Pb₂CdSnTe₄ [R-3m, #166] by DFT (r2SCAN) (remark: without LO-TO splitting) => highest phonon wavenumber at q = 0 (without LO–TO splitting) 130 cm^-1
C₁₈H₁₆ClN₃O₂ [P-1, #2] by r2SCAN+rVV10 => chlorine electric field gradient (Vzz) 33.8 ×10²¹ V/m², quadrupole asymmetry parameter for chlorine 0.14, Cl NQCC (absolute value) 66.8 MHz, highest Cl NQR frequency 33.5 MHz
Ba₂ZnZrS₅ [Cmc2₁, #36] by r2SCAN+rVV10 => elastic tensor component C11 114 GPa, elastic tensor component C12 30.8 GPa, elastic tensor component C13 36.6 GPa, elastic tensor component C22 68.4 GPa, elastic tensor component C23 39.4 GPa, elastic tensor component C33 76.7 GPa
PbSn₂Se₃ [P-3m1, #164] by r2SCAN+rVV10 => Se 4p orbital occupancy per atom 4.5, centroid of the occupied Se 4p PDOS (EF = 0) -3.44 eV
Zr₂TiMoS₈ [P-3m1, #164] by r2SCAN+D3(BJ) => volume per atom 20.5 Å^3/atom
LuVO₄ [P4/nbm, #125] by DFT (r2SCAN) => VB1–VB2 splitting 0.00 eV
C₄H₁₀N₂O₁₀Zn [C2/c, #15] by r2SCAN+rVV10 => electron DOS effective mass 14 mₑ, conduction-band effective DOS at 300 K 1.3e+21 per cm³, splitting between the lowest and second-lowest conduction bands 0.00 eV, effective mass of holes 9.0 mₑ, hole DOS mass mdh 6.1 mₑ, effective density of states in the valence band at 300 K 3.7e+20 per cm³
Ba₄TeSe₃ [Pmmm, #47], at a temperature of 300 K by r2SCAN+rVV10 => κ_lat (a axis) 4.7 W/m-K, κph ∥ b 4.8 W/m-K, κL along c 4.5 W/m-K
Sr₂NCl [R-3m, #166] by DFT (r2SCAN) => shortest Sr–N distance 2.61 Å, shortest Sr–Cl distance 3.13 Å
VB₂ [R-3m, #166], uniaxial strain ε = -1.6% along [0001] by SevenNet-0 (machine-learned potential) => E_strained − E_unstrained 2.303 meV per atom, uniaxial stress (tension positive) -5.436 GPa
La₅AlSe₄ [I4/m, #87] by r2SCAN+rVV10 => average imaginary part of the interband relative permittivity (800–2500 nm) 18
Ti6NbAl3 [P21/m] by DFT (r2SCAN) => magnetic moment per atom 0.00 μB/atom
MgI₂ [R-3m, #166] by r2SCAN+rVV10 => basal-plane hole effective mass 2.0 mₑ, c-axis hole effective mass 0.66 mₑ
Ga₂TaO₃ [P1, #1] by DFT (r2SCAN) => ρ 7.35 g/cc, energy relative to competing phases 55 meV per atom, cohesive energy 5.74 eV atom⁻¹, DOS at EF 0.09 per eV per atom
Ca₂MgPt₃ [R-3m, #166] by DFT (r2SCAN) => L* 76, color coordinate a* 6, b* 5, CIELAB chroma 8
PuTaO₆ [C2/m, #12] by DFT (r2SCAN) => hole effective mass along [010] 1.9 mₑ, hole mass 14° off [10−1] 2.4 mₑ, effective mass of holes at 21° to the bc-plane normal 17 mₑ